* LiYCuIn (space group F-43m): r2SCAN reflectivity for light of wavelength 450 nm 42 %, reflectivity for light of wavelength 550 nm 43 %, reflectivity for light of wavelength 633 nm 44 %, reflectivity for light of wavelength 650 nm 44 %
* hexagonal LaPt3Cu2 intermetallic (space group P6/mmm, No. 191): r2SCAN reflectivity for light of wavelength 450 nm 55 %, reflectivity for light of wavelength 550 nm 61 %, reflectivity for light of wavelength 633 nm 61 %, reflectivity for light of wavelength 650 nm 61 %
* orthorhombic lanthanum platinum germanide (LaPt2Ge) (space group Pnma, No. 62): r2SCAN reflectivity for light of wavelength 450 nm 48 %, reflectivity for light of wavelength 550 nm 55 %, reflectivity for light of wavelength 633 nm 54 %, reflectivity for light of wavelength 650 nm 54 %
* tetragonal KZnIn6 intermetallic (space group P4/mmm, No. 123): r2SCAN reflectivity for light of wavelength 450 nm 67 %, reflectivity for light of wavelength 550 nm 66 %, reflectivity for light of wavelength 633 nm 67 %, reflectivity for light of wavelength 650 nm 69 %